Simulation summary

* Pt$_3$AgB (P$\bar{6}$m2, #187): r2SCAN interband ε2 (0.5 eV) 16, interband ε2 (0.75 eV) 20, interband ε2 (1 eV) 27, interband ε2 (1.25 eV) 25, interband ε2 (1.5 eV) 33, interband ε2 (2 eV) 18
* Sc$_6$Sb$_2$As$_3$Te (C2/m, #12): r2SCAN interband ε2 (3 eV) 15, interband ε2 (5 eV) 8.1
* BaPdZn6 (P4/mmm): r2SCAN interband ε2 (0.5 eV) 93, interband ε2 (0.75 eV) 53, interband ε2 (1 eV) 39, interband ε2 (1.25 eV) 35, interband ε2 (1.5 eV) 36, interband ε2 (2 eV) 15
* La$_4$Cu$_2$In$_5$ (P2/m, #10): r2SCAN interband ε2 (0.5 eV) 73, interband ε2 (0.75 eV) 47, interband ε2 (1 eV) 31, interband ε2 (1.25 eV) 25, interband ε2 (1.5 eV) 25, interband ε2 (2 eV) 18
* Lu$_3$C$_2$H (Immm, #71): r2SCAN interband ε2 (3 eV) 8.9, interband ε2 (5 eV) 5.3
* ZrNiRhIn (F$\bar{4}$3m, #216): r2SCAN interband ε2 (3 eV) 16, interband ε2 (5 eV) 9.4
* Ca$_4$Pd$_2$PtAg (R$\bar{3}$m, #166): r2SCAN interband ε2 (0.5 eV) 26, interband ε2 (0.75 eV) 29, interband ε2 (1 eV) 40, interband ε2 (1.25 eV) 37, interband ε2 (1.5 eV) 26, interband ε2 (2 eV) 8.6
* Mg$_2$Pd$_4$CuSb (R$\bar{3}$m, #166): r2SCAN interband ε2 (0.5 eV) 65, interband ε2 (0.75 eV) 58, interband ε2 (1 eV) 31, interband ε2 (1.25 eV) 18, interband ε2 (1.5 eV) 16, interband ε2 (2 eV) 12